| Compound | Space group | Case | Method | Workfunction [eV] |
|---|---|---|---|---|
| ErFe2Ge2 | I4/mmm | (101) surface, ending in Er over Fe | DFT (r2SCAN) | 2.76 |
| tetragonal Nb₅Te₄ | I4/m | (310) face, terminated by Te over Nb, Te and Nb | DFT (r2SCAN) | 3.99 |
| orthorhombic V₃C | Cmcm | (010) face | DFT (r2SCAN) | 4.28 |
| orthorhombic VUC₂ | Pnma | (112) face | DFT (r2SCAN) | 3.86 |
| orthorhombic Al₁₀Ru₂Ca | Cmcm | (110) face, terminated by 3 Al over 2 Al | DFT (r2SCAN) | 3.99 |
| tetragonal ordered Hf₀.₅Ti₀.₅TaGe | I4mm | (100) face, 7.6 Å film | DFT-PBEsol | 4.24 |
| SrAu3Ge | P4/nmm | (201) surface, ending in Ge over Au | DFT (r2SCAN) | 3.77 |
| tetragonal Sn₂Mn | I4/mcm | (100) face, terminated by 0.75 Sn (out of Sn) over Sn | DFT (r2SCAN) | 4.17 |